{"formula": "monoclinic Rb2Bi2S3F2", "sg": "C2/m, no. 12", "xc": "r²SCAN+rVV10", "volume [Å³ per atom]": 24.7}
{"formula": "monoclinic Sr2CaPuO6", "sg": "P21/c, no. 14", "xc": "r²SCAN", "volume [Å³ per atom]": 15.0}
{"formula": "orthorhombic KCu2TaS4", "sg": "Ama2, no. 40", "xc": "r²SCAN", "volume [Å³ per atom]": 23.7}
{"formula": "orthorhombic Sr2Ga3Ge", "sg": "Pmm2, no. 25", "xc": "r²SCAN", "volume [Å³ per atom]": 25.2}